DFT results

crystal & symmetry & case & theory & remark & result \\
\hline
ordered PtS$_{0.75}$Se$_{1.25}$ & - & $\mathrm{Bi_{Pt}}$ (site 4 of 4) in a sheet, 8.33% Bi & PBEsol & - & net μ$_{spin}$ per cell 1 μ_B; largest on-site spin moment 0.123 μ_B \\
silver tetraiodozincate & #31 & $\mathrm{Ga_{Zn}}$, 1 in 4 & LDA & - & net μ$_{spin}$ per cell 0.965 μ_B; largest on-site spin moment 0.307 μ_B \\
AlB$_2$N$_3$ & #6 & $\mathrm{V_{Al}}$ (q = 0) (site 2 of 2), 48-atom cell & r2SCAN+D4 & - & net μ$_{spin}$ per cell 1 μ_B; largest on-site spin moment 0.283 μ_B \\
Hf$_3$GeO$_8$ & #10 & $\mathrm{V_{Hf}}$ (q = 0) (site 2 of 2), 24-atom cell & HLE16 & - & net μ$_{spin}$ per cell 4.001 μ_B; largest on-site spin moment 0.744 μ_B \\
quadruple perovskite CaCu3Mn4O12 & Im-3 & Bi substituting for Mn, 1 in 8 & r2SCAN+rVV10 & doubtful: the moment doesn't fit the electron count, so bands are partly filled on this k-mesh & net μ$_{spin}$ per cell 27.88 μ_B; largest on-site spin moment 2.927 μ_B \\
ordered W$_{0.25}$Mo$_{0.75}$S$_2$ & #187 & $\mathrm{V_{Mo}}$ (q = 0) (site 2 of 2), 48-atom cell & rev-vdW-DF2 & doubtful: the moment doesn't fit the electron count, so bands are partly filled on this k-mesh & net μ$_{spin}$ per cell 1.822 μ_B; largest on-site spin moment 0.239 μ_B \\
WCaSr$_2$N$_4$ & #31 & $\mathrm{Ca_{W}}$ (q = 0), 32-atom cell & TASK & - & net μ$_{spin}$ per cell 4 μ_B \\
NaRuF6 & R-3 & Rh substituting for Ru, 1 in 4 & PBEsol & - & net μ$_{spin}$ per cell 11 μ_B; largest on-site spin moment 1.525 μ_B \\
BaMnS2O8 & P321 & neutral O vacancy (4-fold site), 36-atom cell & r²SCAN & - & net μ$_{spin}$ per cell 15 μ_B; largest on-site spin moment 4.411 μ_B \\
AlAgSiS$_4$ & #82 & $\mathrm{Ni_{Al}}$, 1 in 5 & r²SCAN & - & net μ$_{spin}$ per cell 3 μ_B; largest on-site spin moment 1.460 μ_B \\
AlCaLiN$_2$ & #14 & $\mathrm{Bi_{Ca}}$, 1 in 8 & optPBE-vdW & - & net μ$_{spin}$ per cell 0.997 μ_B; largest on-site spin moment 0.214 μ_B \\
GaFeCsF$_6$ & #149 & $\mathrm{Ga_{i}}$ (q = 0), 27-atom cell & PBEsol & - & net μ$_{spin}$ per cell 11 μ_B; largest on-site spin moment 3.429 μ_B \\
Mo2SeTe3 & P2/m & P substituting for Se, 1 in 4 & rVV10 & doubtful & net μ$_{spin}$ per cell 0.294 μ_B; largest on-site spin moment 0.042 μ_B \\
Cr$_3$KS$_5$ & #12 & $\mathrm{V_{S}}$ (q = 0) (site 4 of 5), 36-atom cell & PBEsol & not the ground state & net μ$_{spin}$ per cell 36 μ_B; largest on-site spin moment 2.906 μ_B \\
Cd$_3$AsCl$_2$Br & #6 & $\mathrm{Cl_{i}}$ (q = 0), 28-atom cell & PBEsol & doubtful & net μ$_{spin}$ per cell 0.333 μ_B; largest on-site spin moment 0.065 μ_B \\